First-principles data

| formula | theory | remark | calculated E_g (insulator) [eV] |
|---|---|---|---|
| a-Ti0.6Al0.4O1.8 in contact with Si | dielectric-dependent PBE0 | a learned potential made the glass; this method failed its lab check | 5.346 |
| a-B0.7Mg0.3O1.35 in contact with GaN | dielectric-dependent PBE0 | a learned potential made the glass | 8.839 |
| a-Y2O3 in contact with InGaP2 | dielectric-dependent PBE0 | a learned potential made the glass; this method failed its lab check | 5.464 |
| a-SiO0.8N0.8 in contact with In2AsP | dielectric-dependent PBE0 | a learned potential made the glass; this method failed its lab check | 6.428 |
| a-Zn0.6Ba0.4O in contact with GaN | dielectric-dependent PBE0 | a learned potential made the glass | 3.999 |
| a-Dy2Zr2O7 in contact with 1L-MoS2 | dielectric-dependent PBE0 | a learned potential made the glass; this method failed its lab check; 4f levels left out | 5.776 |
| a-Si0.7Tb0.3O1.59N0.18 in contact with GaN | dielectric-dependent PBE0 | a learned potential made the glass; 4f levels left out | 7.10 |